Compound, Symmetry, Case, Method, Result
β-HPd, -, "(331) face, H-terminated, with Pd beneath", DFT (r2SCAN), work function 4.83 eV
AlCa₂Ga₃Zn₄, P4̄m2, -, DFT (r2SCAN), interband ε2 (0.5 eV) 30; interband ε2 (0.75 eV) 23; interband ε2 (1 eV) 15; interband ε2 (1.25 eV) 11; interband ε2 (1.5 eV) 12; interband ε2 (2 eV) 22
VCo6Ga, P4/mmm, -, DFT (r2SCAN), field gradient Vzz (V) 0.22 ×10²¹ V/m²; field gradient's asymmetry (V) 0.00; quadrupole coupling size (V) 0.282 MHz; highest NQR line (V) 0.060 MHz; field gradient Vzz (Ga) 0.47 ×10²¹ V/m²; field gradient's asymmetry (Ga) 0.00
FeMgP₂Ru, I4̄m2, "neutral ruthenium vacancy, periodic cell with 25 atoms", LAK, density of states within about 0.4 eV of the Fermi level 0.506 states/eV per atom